First-principles data

We ran r2SCAN on BaPd<sub>2</sub>S<sub>4</sub> (space group P2<sub>1</sub>/m, no. 11) and found that its vibrational entropy (50 K) is 28.0 J/(mol K), its vibrational entropy (100 K) is 77.0 J/(mol K), its vibrational entropy (200 K) is 160.3 J/(mol K), its vibrational entropy (298 K) is 219.8 J/(mol K), its vibrational entropy (600 K) is 335.3 J/(mol K) and its vibrational entropy (1000 K) is 423.5 J/(mol K).
When BeGeAsP (space group Cc, no. 9) is calculated with r2SCAN, the vibrational entropy (50 K) is 6.0 J/(mol K), the vibrational entropy (100 K) is 23.6 J/(mol K), the vibrational entropy (200 K) is 60.0 J/(mol K), the vibrational entropy (298 K) is 90.0 J/(mol K), the vibrational entropy (600 K) is 152.4 J/(mol K) and the vibrational entropy (1000 K) is 202.0 J/(mol K).
We ran r2SCAN on Sc<sub>2</sub>Ni<sub>2</sub>Sn (space group P4/mbm, no. 127) and found that its vibrational entropy (50 K) is 15.0 J/(mol K), its vibrational entropy (100 K) is 56.5 J/(mol K), its vibrational entropy (200 K) is 125.5 J/(mol K), its vibrational entropy (298 K) is 171.5 J/(mol K), its vibrational entropy (600 K) is 256.0 J/(mol K) and its vibrational entropy (1000 K) is 319.5 J/(mol K).
When CaGeWO<sub>6</sub> (space group P-31c, no. 163) is calculated with r2SCAN, the vibrational entropy (50 K) is 13.5 J/(mol K), the vibrational entropy (100 K) is 43.2 J/(mol K), the vibrational entropy (200 K) is 108.0 J/(mol K), the vibrational entropy (298 K) is 166.5 J/(mol K), the vibrational entropy (600 K) is 297.9 J/(mol K) and the vibrational entropy (1000 K) is 406.8 J/(mol K).
When Ca<sub>3</sub>AlP<sub>3</sub> (space group Cmce, no. 64) is calculated with r2SCAN, the vibrational entropy (50 K) is 13.3 J/(mol K), the vibrational entropy (100 K) is 54.6 J/(mol K), the vibrational entropy (200 K) is 135.8 J/(mol K), the vibrational entropy (298 K) is 196.0 J/(mol K), the vibrational entropy (600 K) is 311.5 J/(mol K) and the vibrational entropy (1000 K) is 399.0 J/(mol K).
When CrB-type CaSi (space group Cmcm) is calculated with r2SCAN, the vibrational entropy (50 K) is 2.6 J/(mol K), the vibrational entropy (100 K) is 13.8 J/(mol K), the vibrational entropy (200 K) is 37.6 J/(mol K), the vibrational entropy (298 K) is 55.0 J/(mol K), the vibrational entropy (600 K) is 88.2 J/(mol K) and the vibrational entropy (1000 K) is 113.2 J/(mol K). When CaSi (Cmcm) is measured, the standard entropy is 45.19 J/(mol K) (orthorhombic, 298.15 K).
When Ga2TeSeS (space group Cc) is calculated with r²SCAN+rVV10, the vibrational entropy (50 K) is 26.0 J/(mol K), the vibrational entropy (100 K) is 68.5 J/(mol K), the vibrational entropy (200 K) is 134.5 J/(mol K), the vibrational entropy (298 K) is 179.0 J/(mol K), the vibrational entropy (600 K) is 263.0 J/(mol K) and the vibrational entropy (1000 K) is 326.0 J/(mol K).
We ran r²SCAN+U on Bi<sub>2</sub>FeInO<sub>6</sub> (space group R3, no. 146) and found that its vibrational entropy (50 K) is 26 J/(mol K), its vibrational entropy (100 K) is 75 J/(mol K), its vibrational entropy (200 K) is 170 J/(mol K), its vibrational entropy (298 K) is 247 J/(mol K), its vibrational entropy (600 K) is 404 J/(mol K) and its vibrational entropy (1000 K) is 527 J/(mol K).
When Ca2VO4 (space group I-42d) is calculated with r²SCAN+U, the vibrational entropy (50 K) is 7.7 J/(mol K), the vibrational entropy (100 K) is 32.2 J/(mol K), the vibrational entropy (200 K) is 91.0 J/(mol K), the vibrational entropy (298 K) is 140.0 J/(mol K), the vibrational entropy (600 K) is 246.4 J/(mol K) and the vibrational entropy (1000 K) is 331.1 J/(mol K).
When LiYbF4 (space group I41/a) is calculated with r2SCAN, the vibrational entropy (50 K) is 9.0 J/(mol K), the vibrational entropy (100 K) is 33.0 J/(mol K), the vibrational entropy (200 K) is 88.2 J/(mol K), the vibrational entropy (298 K) is 133.8 J/(mol K), the vibrational entropy (600 K) is 228.6 J/(mol K) and the vibrational entropy (1000 K) is 303.0 J/(mol K).
We ran r2SCAN on Cu<sub>3</sub>NbSe<sub>2</sub>S<sub>2</sub> (space group Cmm2, no. 35) and found that its vibrational entropy (50 K) is 31.2 J/(mol K), its vibrational entropy (100 K) is 92.0 J/(mol K), its vibrational entropy (200 K) is 192.8 J/(mol K), its vibrational entropy (298 K) is 263.2 J/(mol K), its vibrational entropy (600 K) is 396.8 J/(mol K) and its vibrational entropy (1000 K) is 496.8 J/(mol K).
When LaOI (space group P4/nmm, no. 129) is calculated with r²SCAN+rVV10, the vibrational entropy (50 K) is 15.9 J/(mol K), the vibrational entropy (100 K) is 40.8 J/(mol K), the vibrational entropy (200 K) is 78.3 J/(mol K), the vibrational entropy (298 K) is 104.1 J/(mol K), the vibrational entropy (600 K) is 153.6 J/(mol K) and the vibrational entropy (1000 K) is 191.1 J/(mol K).
We ran r²SCAN+rVV10 on ordered Mg<sub>0.5</sub>Zn<sub>0.5</sub>Se (space group Cm, no. 8) and found that its vibrational entropy (50 K) is 9.0 J/(mol K), its vibrational entropy (100 K) is 24.6 J/(mol K), its vibrational entropy (200 K) is 50.4 J/(mol K), its vibrational entropy (298 K) is 68.4 J/(mol K), its vibrational entropy (600 K) is 102.0 J/(mol K) and its vibrational entropy (1000 K) is 127.2 J/(mol K).
We ran r²SCAN+rVV10 on ReO<sub>3</sub>Cl (space group P2<sub>1</sub>/c, no. 14) and found that its vibrational entropy (50 K) is 26.0 J/(mol K), its vibrational entropy (100 K) is 57.5 J/(mol K), its vibrational entropy (200 K) is 106.0 J/(mol K), its vibrational entropy (298 K) is 141.0 J/(mol K), its vibrational entropy (600 K) is 214.0 J/(mol K) and its vibrational entropy (1000 K) is 273.5 J/(mol K).
We ran r2SCAN on NaIO<sub>2</sub>F<sub>2</sub> (space group Cmcm, no. 63) and found that its vibrational entropy (50 K) is 21.0 J/(mol K), its vibrational entropy (100 K) is 56.4 J/(mol K), its vibrational entropy (200 K) is 118.2 J/(mol K), its vibrational entropy (298 K) is 164.4 J/(mol K), its vibrational entropy (600 K) is 257.4 J/(mol K) and its vibrational entropy (1000 K) is 331.2 J/(mol K).
We ran r²SCAN+U on MnGaIrO<sub>6</sub> (space group C2/c, no. 15) and found that its vibrational entropy (50 K) is 7.2 J/(mol K), its vibrational entropy (100 K) is 31.5 J/(mol K), its vibrational entropy (200 K) is 93.6 J/(mol K), its vibrational entropy (298 K) is 152.1 J/(mol K), its vibrational entropy (600 K) is 284.4 J/(mol K) and its vibrational entropy (1000 K) is 393.3 J/(mol K).